First-principles data

* Ag2MgS4Si (I-4): r2SCAN+rVV10 unit cell volume (Z = 2) 341.1 Å³, volume per atom 21.32 Å³
* O2SbY2 (Fmmm): MACE-MPA-0 (machine-learned potential) unit cell volume (Z = 4) 397.5 Å³, volume per atom 19.88 Å³
* kotoite-type B2Mg3O6: r2SCAN unit cell volume 203.9 Å³, number of formula units Z 2
* BP (P-6m2): rev-vdW-DF2 unit cell volume (Z = 2) 63.58 Å³, volume per atom 15.89 Å³
* CuLaTe (P-6m2): rev-vdW-DF2 unit cell volume (3 atoms) 75.09 Å³
* Cu6O8Si (F-43m): r2SCAN unit cell volume 857.3 Å³, number of formula units Z 4, volume per atom 14.29 Å³
* AlFPbS2 (P4/mmm): rSCAN unit cell volume 87.30 Å³, number of atoms in the cell 5
* β-Bi2O11Ti4: r2SCAN+SOC unit cell volume (Z = 2) 415.7 Å³
* BiSc4Se3 (Fmmm): r2SCAN unit cell volume 712.9 Å³, number of atoms in the cell 32, volume per atom 22.28 Å³
* AuHf4N2Zn (P-6m2): PET-MAD-S 1.6 (machine-learned potential) unit cell volume (Z = 1) 124.9 Å³, volume per atom 15.61 Å³
* Nb2Pd3Pt3 (C222): rev-vdW-DF2 unit cell volume (Z = 2) 249.2 Å³, volume per atom 15.57 Å³
* CMoN5Ti5 (P3m1): r2SCAN+D3(BJ)-ATM unit cell volume (Z = 1) 115.3 Å³, volume per atom 9.609 Å³
* double perovskite Sr2FeIrO6 (C2/m): HSE06 unit cell volume 241.6 Å³, number of formula units Z 2
* Ca2LuAu7P3 (I-4m2): HSE06 unit cell volume 519.4 Å³, number of formula units Z 2
* NaCl-type PZr: LDA unit cell volume 140.5 Å³, number of formula units Z 4
* CdHg3Se6Zn2 (P3m1): Stillinger-Weber (force field) unit cell volume (12 atoms) 313.2 Å³
* Mg3O4Zn (Pm): MACE-MPA-0 (machine-learned potential) unit cell volume 97.42 Å³, number of formula units Z 1
* InSn3Zr12 (P4/mmm): r2SCAN unit cell volume (Z = 1) 356.5 Å³
* CuAu-ordered In0.5Ga0.5Sb: PET-OMat-S (machine-learned potential) unit cell volume 132.9 Å³, number of atoms in the cell 4
* Cr3Fe7Ni2Pd2 (P4mm): PBEsol (remark: doubtful) unit cell volume (14 atoms) 159.4 Å³
* ClCs2NRb2 (Pm): PBEsol unit cell volume (12 atoms) 439.7 Å³
* AsGaN2 (P-4m2): PET-MAD-S 1.6 (machine-learned potential) (remark: doubtful: it relaxed to a cell whose proportions differ from the given one's by over 8%) unit cell volume 102.8 Å³, number of atoms in the cell 8, volume per atom 12.85 Å³
* O5U2 (C2/c): r2SCAN unit cell volume (Z = 4) 449.1 Å³
* LaTa3O6 (Immm): r2SCAN unit cell volume 507.6 Å³, number of atoms in the cell 40
* TaW (P2_1/m): EAM (force field) unit cell volume (4 atoms) 67.28 Å³
* ZrSnSSe3 (P1): rVV10 unit cell volume 156.6 Å³, number of atoms in the cell 6, volume per atom 26.10 Å³
* CoGe4Ni (P4/mmm): PBEsol unit cell volume 88.75 Å³, number of atoms in the cell 6
* Pb3Ge2S5 (R-3m): LDA unit cell volume (hexagonal axes) 660.8 Å³, number of atoms in the cell 30
* ordered Sn0.125Si0.875C (P3m1): PBE unit cell volume 178.9 Å³, number of atoms in the cell 16
* Pt3Se4 (C2/m): r2SCAN+D4 unit cell volume (14 atoms) 289.4 Å³, volume per atom 20.67 Å³
* OSr3Zn (Pm-3m): SevenNet-0 (machine-learned potential) unit cell volume (Z = 1) 138.9 Å³
* LaO3Sc (P-6m2): r2SCAN+D3(BJ) unit cell volume (Z = 1) 92.54 Å³